Calculated properties

Compound & Space group & Theory & Energy above hull [meV/atom] & Cohesive energy [eV/atom] & States at Fermi level [per eV per atom] & Unenhanced Sommerfeld coefficient [mJ/(mol K²)] & Density [g/cm³] & Formation energy with spin-orbit coupling [eV/atom] \\
\hline
Ni2PtAl3 & P-3m1 & r2SCAN meta-GGA & 33 & 5.08 & 0.38 & 5.34 & 8.57 & -0.779 \\